With r²SCAN, we obtain for CoPd<sub>6</sub>Cu<sub>3</sub> in P2<sub>1</sub>/m a formation energy per atom of -0.05 eV atom⁻¹.